{"formula": "CaAl2Si2-type BaCd2As2", "case": "substitutional potassium impurity at the barium site (KBa), under the most favorable growth conditions for the defect", "xc": "r2SCAN+rVV10 with HSE06 band edges", "formation energy with Fermi level in mid gap [eV]": -0.32}
{"formula": "Ag2BeSnSe4", "sg": "I-42m", "case": "tin-on-beryllium antisite defect (SnBe), under the most favorable growth conditions for the defect", "xc": "r2SCAN+rVV10 with HSE06 band edges", "remark": "further charges may be stable", "formation energy with Fermi level in mid gap [eV]": 0.96}
{"formula": "BaLu2O4", "sg": "Pnma", "case": "oxygen vacancy (VO), Wyckoff 4c, x = 0.07, y = 0.25, z = 0.57, in the chemical potential limit that most favors the defect", "xc": "r2SCAN with HSE06 band edges", "remark": "further charges may be stable", "formation energy with Fermi level in mid gap [eV]": -0.99}
{"formula": "Zn5Se4S", "sg": "R3m", "case": "F on Se's site, site 3a at 0 0 0.15, in the growth that favours it most", "xc": "r2SCAN with HSE06 band edges", "formation energy with Fermi level in mid gap [eV]": 1.12}